- tetragonal Mg₂Rh₄InSn in P4/mmm, tetragonal: r2SCAN formation energy from the elements -0.66 eV/atom
- hexagonal Mg₃IrPt₂In₃ in P-62m, hexagonal: r2SCAN formation energy from the elements -0.54 eV/atom
- CuMnOSe in P-3m1: r2SCAN+rVV10 formation energy from the elements -0.98 eV/atom
- Y4PdZn2Al in R-3m: PET-OMat-S (machine-learned potential) formation energy from the elements -0.52 eV/atom